Calculated properties

According to DFT-r2SCAN, Sr2Ag2TeSeF2 [P4mm] has an E_hull of 17 meV/atom, an atomization energy per atom of 4.19 eV/atom, a ρ of 6.15 g cm⁻³ and an E_form (SOC) of -2.202 eV/atom. According to DFT-PBEsol, Li2AgTaSeS3 [Cc] (remark: doubtful) has an effective mass of electrons of 2.76 mₑ. At the HSEsol level, the (100) face of Mg2Cd3STe4 [#44] (6.7 Å thin film) shows a CBM depth below vacuum of 3.41 eV. According to DFT-HSE06, a niobium substitutional on silicon in Si-N-O glass (40 at.% N and 20 at.% O, balance Si) (remark: this method failed its lab check in oxides; a learned potential made the glass) has a standard deviation of the (+1/0) charge transition level above the VBM across sites of 0.39 eV and a standard deviation of the (0/-1) charge transition level above the VBM across sites of 0.99 eV. At the r2SCAN+rVV10 level, Pm-3m YMg(100) on P43212 SiO2(101) shows a minimum atom–atom distance between film and substrate of 2.24 Å and an interface dipole barrier of -0.98 eV. At the DFT (LDA) level, YPtGe [#186] shows a cell volume per atom of 18.8 Å^3/atom. At the revTPSS level, BaGe3Te4 [#6] shows a strong-absorption onset (α = 10 μm⁻¹) of 1.154 eV, a reflectivity at 589 nm of 46.41 %, a RI at 589 nm of 4.215, a k at 589 nm of 2.065, a RI at 193 nm of 1.125 and a k at 193 nm of 1.906. According to DFT-r2SCAN, the (101) face of YSc [#51] (Sc-terminated, with Y beneath) has a displacement of surface scandium atoms away from the middle of the slab of -0.18 Å. At the DFT-r2SCAN level, ZrIrGe [#62] shows a magnitude of the Ge quadrupole coupling constant of 4.48 MHz and a highest NQR transition frequency for Ge of 0.713 MHz. At the r2SCAN+rVV10 level, the (10-1) face of CaBiCuSe3 [#11] (Ca-terminated, with Se beneath) shows a displacement of surface calcium atoms away from the middle of the slab of -0.61 Å. At the the RPA on formation and cohesion (on r2SCAN's orbitals) level, wurtzite-derived Zn3MoN4 shows an E_coh (RPA) of 3.82 eV/atom and a compound formation energy from RPA total energies of -0.22 eV/atom. At the DFT-r2SCAN level, LuFe2B2 [#139] shows a mean Lu Bader volume of 12.1 Å³, a mean Fe Bader volume of 10.9 Å³ and a mean B Bader volume of 10.5 Å³. At the r2SCAN+rVV10 level, hexagonal ZnS (10-10) [4H polytype] on top of orthorhombic Cu2ZnSiS4 (010) shows a work of interfacial separation of 0.591 J m-2, a minimum atom–atom distance between film and substrate of 2.27 Å and an interface dipole barrier of 0.358 eV. According to r2SCAN+rVV10 with HSE06 band edges, W (110) on top of corundum-structured Al2O3 (01−12) has an n-type SBH of 3.86 eV. Measurements on W on Al2O3 find a Schottky barrier for electrons of 3.9 eV (film, STM hot-electron injection). According to optB86b-vdW, In2GaAl2Sb5 [#44] (remark: doubtful: it includes the strain energy of another functional's geometry) has a formation enthalpy of -0.10 eV/atom. According to DFT-r2SCAN, CaCu5-type LaCu5 has a zz component of the La electric-field-gradient tensor in its principal axis system of 11.2 ×10²¹ V/m², a La quadrupolar asymmetry parameter ηQ of 0.00, a magnitude of the La quadrupole coupling constant of 55.7 MHz and a highest NQR transition frequency for La of 11.9 MHz. According to DFT-HSE06, Ba4N2ClF [#166] has a theoretical smallest valence-to-conduction band separation at the same k-point of 1.87 eV and a theoretical energy gap including spin-orbit interaction of 1.86 eV. According to DFT-r2SCAN, TaVW6 [P4/mmm] has an interband ε2 at 0.5 eV of 32, an interband ε2 at 0.75 eV of 31, an interband ε2 at 1 eV of 31, an interband ε2 at 1.25 eV of 32, an interband ε2 at 1.5 eV of 30 and an interband ε2 at 2 eV of 23. According to HSE06+D3, α-anhydrous magnesium chloride (under +5.4% shear between [1-100] and [11-20]) has a wavenumber of the lowest-lying optical phonon at the Brillouin zone centre (negative if imaginary) of 150.1 cm-1. According to DFT-r2SCAN, Sc3Co [P63/mmc] (on the lattice of Sc3Sn) (remark: doubtful: the cells may be in different spin or electronic states, so their differences needn't come from the stated change) has a wavenumber of the lowest-lying optical phonon at the Brillouin zone centre (negative if imaginary) of -811.2 cm-1. At the DFT-r2SCAN level, TiMnCu4Al2 [#123] shows a N(EF) of 0.37 per eV per atom. At the DFT-HSE06 level, CaGe2F6 [#15] shows a high-frequency relative permittivity of 2.14, an index of refraction of 1.46, a birefringence magnitude of 0.069, a below-gap reflectance of 0.035 and a clamped-ion polarisability of 11.7 Å³ per formula unit. At the DFT-r2SCAN level, La4IrCu [#11] shows a n(La 5d) per atom summed over filled states of 2.3, an occupied La 5d band centre relative to EF of -1.59 eV, a n(La 4f) per atom summed over filled states of 0.1, an occupied La 4f band centre relative to EF of -1.68 eV, a n(Ir 5d) per atom summed over filled states of 7.9 and an occupied Ir 5d band centre relative to EF of -2.72 eV. According to DFT-r2SCAN, Ba2PtTiO6 [#225] has a mean net atomic charge of Ba from Bader analysis of 1.59 e, a mean net atomic charge of Pt from Bader analysis of 1.63 e, a mean net atomic charge of Ti from Bader analysis of 2.29 e and a mean net atomic charge of O from Bader analysis of -1.18 e. At the DFT-r2SCAN level, antimony-121 Mössbauer spectra of LaPt2SbAs [#129] shows an isomer shift (IS) at the Sb site relative to InSb of 2.04 mm/s, a Sb Mössbauer quadrupole coupling constant e²qQ of -0.32 mm/s, a zz component of the Sb electric-field-gradient tensor in its principal axis system of 0.74 ×10²¹ V/m² and a Sb quadrupolar asymmetry parameter ηQ of 0.00. According to r2SCAN+rVV10, K4CrPu3S8 [#166] has an in-plane (ab) electron effective mass of 1.3 mₑ and an effective electron mass in the c direction of 2.7 mₑ. At the r2SCAN+rVV10 level, Na2Cu(CO3)2·3H2O [P21/c] shows a formation enthalpy of -1.37 eV/atom. According to DFT-r2SCAN, SrMg2ZnSn [#107] has a wavelength of the dip in reflectivity of 400 nm and a reflectance at the dip of 47 %. At the r2SCAN+rVV10 level, Ni3PtTe8 [C2/m] shows an elastic modulus c44 of 49.0 GPa, an elastic modulus c55 of 20.7 GPa, an elastic modulus c66 of 20.0 GPa, an elastic modulus c15 of -0.7 GPa, an elastic modulus c25 of 12.1 GPa and an elastic modulus c35 of -11.8 GPa. At the DFT-r2SCAN level, a silver substitutional on silicon in O-Hf-Si-N glass (18.2 at.% Hf, 18.2 at.% Si and 18.2 at.% N, balance O) (site-averaged, EF at VBM, μ from fcc Ag and elemental Si) (remark: the same calculation in HSE06 failed its lab check in oxides; a learned potential made the glass) shows a formation energy for q = 0 of 7.79 eV, a formation energy for q = -1 of 8.59 eV, a formation energy for q = -2 of 10.01 eV and a formation energy for q = -3 of 11.58 eV. According to DFT-r2SCAN, La3As5O12 [#217] (remark: has imaginary modes) has a high-frequency relative permittivity of 4.15, an index of refraction of 2.04, a birefringence magnitude of 0.000, a below-gap reflectance of 0.117, a clamped-ion polarisability of 40.0 Å³ per formula unit and a maximum polar LO phonon wavenumber of 762 cm-1. At the DFT-r2SCAN level, ZrPdCuAl [#164] shows an unscreened intraband plasma energy of 3.66 eV, a lowest principal unscreened plasma frequency of 2.15 eV, a lowest bulk plasmon energy of 14.02 eV, a solar-weighted absorptance of an optically thick sample of 48 %, a luminous transmittance T_lum for a 10 nm thin film of 24 % and a spectral width of the indefinite-permittivity range of 0.00 eV.